[r²SCAN] tetragonal DyPt2Ge2 (space group P4/nmm) (remark: In frozen waves, with the same functional and other k-points, the mode nearest to the one at 153 cm⁻¹ lies at 163, so that frequency is doubtful): dν/dP of the highest-wavenumber mode = 4.2 cm-1/GPa, Gruneisen parameter of the highest phonon mode = 2.34, min. Grüneisen γ (modes ≥ 50 cm-1) = 1.6, modulus of volume elasticity = 146 GPa
[GGA-PBEsol] Nb4TiC3 (space group P63/mmc): theoretical E_gap = 0.00 eV
[r2SCAN+rVV10] C7H5FO2 (space group P21/c): conduction-band effective mass = 3.50 m_e
[r²SCAN] monoclinic CsYbP2O7 (space group P2_1/c): EFG V_zz (Cs) = -6.72 ×10²¹ V/m², EFG asymmetry parameter η at the Cs site = 0.53, absolute value of eQV_zz/h at the cesium nucleus = 0.558 MHz, frequency of the uppermost Cs NQR line = 0.116 MHz